{"formula": "LaYS2F2", "sg": "P4mm, tetragonal", "case": "mobile electrons", "xc": "HSE06 + SOC", "thermoelectric power at 600 K and a carrier density of 1e+18 cm⁻³ [μV/K]": -483, "thermoelectric power at 600 K and a carrier density of 1e+19 cm⁻³ [μV/K]": -288, "thermoelectric power at 600 K and a carrier density of 1e+20 cm⁻³ [μV/K]": -117}